[r2SCAN meta-GGA] CaMg2WN4 [Pmn2_1, No. 31], at 300 K: median phonon MFP for thermal transport = 110 nm, κ-weighted median phonon speed = 3.3 km/s, median τ of heat-carrying phonons = 29 ps
[r2SCAN+rVV10] C18H10N4 [C2/c, No. 15]: 2p-projected electron count per C site in the occupied bands = 2.7, occupied C 2p band centre relative to the VBM = -4.96 eV, 1s-projected electron count per H site in the occupied bands = 0.7, occupied H 1s band centre relative to the VBM = -5.79 eV, 2p-projected electron count per N site in the occupied bands = 3.5, occupied N 2p band centre relative to the VBM = -3.48 eV
[Boltzmann equation in r2SCAN] AuGaO2 [R-3m, No. 166], temperature: 300: lattice thermal conductivity (κxx + κyy + κzz)/3 at 300 K in r2SCAN = 22.6 W/mK, lattice contribution to the thermal conductivity along the least conducting axis at 300 K, calculated by solving the BTE with the r²SCAN functional = 20.07 W/mK, max/min LTC anisotropy at 300 K (DFT-r2SCAN + BTE) = 1.38, mean relative phonon linewidth at 300 K (BTE, r2SCAN) = 1.40 %, relative coherence contribution to the lattice thermal conductivity at 300 K (BTE, r2SCAN) = 1.00 %
[r2SCAN+U+rVV10] Tl2CuCdCl6 [I4/m, No. 87]: occupied Cd 4d band centre relative to the VBM = -7.06 eV, 3p-projected electron count per Cl site in the occupied bands = 5.5, occupied Cl 3p band centre relative to the VBM = -1.78 eV
[r2SCAN meta-GGA] K3GeO3(NH2) [P-1, No. 2], (011) surface, terminated by H over K, from the bulk band edges: surface ionization potential (IP) = 3.81 eV
[r2SCAN+rVV10] La5ZnSe4 [I4/m, No. 87]: intensity reflection coefficient at 450 nm = 17 %, intensity reflection coefficient at 550 nm = 32 %, intensity reflection coefficient at 633 nm = 43 %, intensity reflection coefficient at 650 nm = 45 %
[r2SCAN meta-GGA] LaMgNi2Zn2 [P-3m1, No. 164]: average net Bader charge per La atom = 1.45 e, average net Bader charge per Mg atom = 1.56 e, average net Bader charge per Ni atom = -0.99 e, average net Bader charge per Zn atom = -0.51 e
[r2SCAN with hybrid band edges] GaN–a-Sr0.8Dy0.2O1.1 interface (remark: a learned potential made the glass; 4f levels left out): valence-band edge of the semiconductor above that of the insulator = 0.129 eV
[r2SCAN shifted to the HSE06 gap] La5Ir2O12 [C2/m, No. 12]: refractive index n (λ → ∞) = 2.61, optical dielectric constant = 6.81, refractive index at a wavelength of 589 nm = 2.05, Δn(λ → ∞) = 1.006, Δn at 589 nm = 0.988, energy at which direct absorption first reaches 1 per micrometre = 0.85 eV
[r2SCAN+rVV10] Mg2CdZnSe4 [I-42m, No. 121]: average net Bader charge per Mg atom = 1.65 e, average net Bader charge per Cd atom = 0.81 e, average net Bader charge per Zn atom = 0.84 e, average net Bader charge per Se atom = -1.24 e
[r2SCAN+U] Na2SrVO(PO4)2 [Pnma, No. 62]: E_form = -2.75 eV/atom
[Boltzmann equation in r2SCAN] Cu2InAlS4 [I-42m, No. 121], temperature: 300: lattice thermal conductivity (κxx + κyy + κzz)/3 at 300 K in r2SCAN = 6.83 W/mK, lattice contribution to the thermal conductivity along the least conducting axis at 300 K, calculated by solving the BTE with the r²SCAN functional = 6.09 W/mK, max/min LTC anisotropy at 300 K (DFT-r2SCAN + BTE) = 1.18, mean relative phonon linewidth at 300 K (r2SCAN) = 2.9 %, relative coherence contribution to the lattice thermal conductivity at 300 K (BTE, r2SCAN) = 1.68 %
[DFT (PBEsol)] (001)-oriented Ti2VC2 surface [C2/m, No. 12], 5.5 Å film: mean density of states in a window of roughly ±0.2 eV centred on EF = 0.921 states/eV per atom
[HSE06 hybrid DFT] CuZnF5 [C2/c, No. 15]: calculated minimum direct band gap = 3.00 eV
[r2SCAN meta-GGA] Y2MnIr4Ge3 [P-4m2], 193Ir Mössbauer spectrum: average isomer shift relative to Ir metal = 0.33 mm/s
[r2SCAN+rVV10] Ag2BeSiTe4 [I-4], (121) surface: surface energy σ = 0.50 J/m2